[SevenNet-0+D3(BJ) (machine-learned potential)] Na₃InP₂O₈ in C2/m: conventional cell volume = 334.0 Å³, number of formula units Z = 2
[MACE-MPA-0 (machine-learned potential)] Sc₅PS₄ in Immm: unit-cell volume = 356.7 Å³, number of formula units Z = 2, volume per atom = 17.84 Å³
[MACE-MPA-0+D3(BJ) (machine-learned potential)] sphalerite-type cadmium selenide: cell volume V (8 atoms) = 231.5 Å³
[BLYP] orthorhombic divanadium carbide: cell volume V = 135.4 Å³, number of formula units Z = 4